First-principles data

Calculations on AlN3Sc2 (P-3m1) with DFT-PBEsol yield a unit cell volume (Z = 1) of 61.42 Å³ and a volume per atom of 10.24 Å³. Calculations on Ac2Ag5AuCs (P-6m2) with DFT (r2SCAN) yield a conventional cell volume (9 atoms) of 269.5 Å³.